Calculated properties

Task: estimate the EAM (force field) result for W2Ti [P-3m1].
Answer: volume of the unit cell (3 atoms) 49.92 Å³ and volume per atom 16.64 Å³

Q: What does r2SCAN give for orthorhombic yttrium fluoride?
A: The conventional cell volume is 191.5 Å³ and the number of atoms in the cell is 16.

Task: estimate the PBEsol result for Sc3GaN3As [P3m1].
Answer: unit cell volume (8 atoms) 127.1 Å³

Task: estimate the mBEEF result for Fe2O [P-3m1].
Answer: volume of the conventional unit cell (Z = 1) 31.50 Å³

Q: What does r²SCAN+U+rVV10 give for TiSc2O5 [Cmc21]?
A: The conventional cell volume (Z = 4) is 397.4 Å³.

Q: What does r²SCAN+rVV10 give for In2Se5 [C2]?
A: The unit-cell volume (Z = 2) is 395.6 Å³.

Task: estimate the PBE result for Co2NiRu [R3m].
Answer: volume of the unit cell (hexagonal axes) 141.4 Å³, number of atoms in the cell 12 and volume per atom 11.78 Å³

Task: estimate the PET-MAD-S 1.6 (machine-learned potential) result for ordered Sn0.125Si0.375Ge0.5 [P-4m2].
Answer: cell volume 184.6 Å³, number of atoms in the cell 8 and volume per atom 23.08 Å³

Task: estimate the r²SCAN+D4 result for gallium(III) sulfide (Ga2S3) [R-3m].
Answer: volume of the conventional unit cell (hexagonal axes) 283.2 Å³ and number of atoms in the cell 15

Q: What does B3LYP give for Si2Se [Cmcm]?
A: The conventional cell volume is 426.0 Å³ and the number of atoms in the cell is 12.

Q: What does PBE+D3 give for CdSiN2 [R3m]?
A: The unit cell volume (hexagonal axes, Z = 3) is 148.3 Å³ and the volume per atom is 12.36 Å³.

Q: What does PET-OMat-S (machine-learned potential) give for NiPdCoFe3 [P4mm]?
A: The unit cell volume (6 atoms) is 74.08 Å³.

Task: estimate the r2SCAN result for gamma-Ge3N4 [Fd-3m].
Answer: volume of the conventional unit cell (Z = 8) 561.7 Å³ and volume per atom 10.03 Å³

Q: What does r2SCAN give for PtSrTe [Cmcm]?
A: The conventional cell volume (12 atoms) is 318.6 Å³ and the volume per atom is 26.55 Å³.

Task: estimate the r2SCAN result for MgAlInSnO6 [R3].
Answer: volume of the unit cell (hexagonal axes, Z = 3) 327.9 Å³

Q: What does r²SCAN+D4 give for cubic Laves phase Pt2Yb?
A: The volume of the conventional unit cell (24 atoms) is 438.0 Å³.

Task: estimate the PBEsol result for ZnHg3Se2Te2 [Cm].
Answer: unit cell volume 477.0 Å³, number of formula units Z 2 and volume per atom 29.81 Å³

Q: What does HSE06 give for SnPb4S4Se [R-3m]?
A: The unit cell volume (hexagonal axes, 30 atoms) is 801.4 Å³ and the volume per atom is 26.71 Å³.

Q: What does r²SCAN+D3(BJ) give for CIN [Pmmn]?
A: The volume of the conventional unit cell is 156.7 Å³ and the number of atoms in the cell is 6.

Q: What does SevenNet-l3i5 (machine-learned potential) give for MgCa2Si2Se7 [P-421m]?
A: The cell volume V is 674.9 Å³ and the number of atoms in the cell is 24.

Task: estimate the r²SCAN+rVV10 result for InTlSiF6 [Cmme].
Answer: volume of the conventional unit cell 573.8 Å³ and number of atoms in the cell 36

Task: estimate the r²SCAN+rVV10 result for hafnium ditelluride (HfTe2) [P-3m1].
Answer: volume of the conventional unit cell 92.45 Å³, number of formula units Z 1 and volume per atom 30.82 Å³

Task: estimate the PET-OMat-S (machine-learned potential) result for Nb3CoNi2Si3 [P3m1].
Answer: conventional cell volume (9 atoms) 137.8 Å³ and volume per atom 15.31 Å³

Task: estimate the r²SCAN+rVV10 result for Bi2Sn5Ag3 [P4/mmm].
Answer: volume of the unit cell (10 atoms) 254.6 Å³ and volume per atom 25.46 Å³